Computed values

ScIrGa2 (P21/m) by r2SCAN+SOC => computed band-gap energy 0.0 eV
Zr2NbGe2 (P4/mbm) by r2SCAN => computed band-gap energy 0.0 eV
Mg4Ge3Se5Te2 (R3m), -1% biaxial strain in the (0001) plane by HSE06 => computed band-gap energy 0.9 eV
BaGeAs₂O₈ (C2/m, no. 12), (001) in-plane biaxial strain of -0.5% by DD-r2SCANH => computed band-gap energy 7.1 eV